First-principles data

formula  space group  theory  result
intermetallic Hf5Ir2In4  Pbam, no. 55  r2SCAN  electronic density of states N(EF) with SO coupling 0.24 per eV per atom
silver palladium telluride AgPdTe4  C2/m, no. 12  r2SCAN+rVV10  electronic density of states N(EF) with SO coupling 0.41 per eV per atom
mercury chromium chloride HgCrCl3  R-3, no. 148  r2SCAN+U+rVV10  electronic density of states N(EF) with SO coupling 0.15 per eV per atom
zirconium ruthenium platinum silicide Zr2RuPt3Si4  P-4m2, no. 115  r2SCAN  electronic density of states N(EF) with SO coupling 0.31 per eV per atom; binding energy per atom relative to free atoms (SOC included) 6.11 eV per atom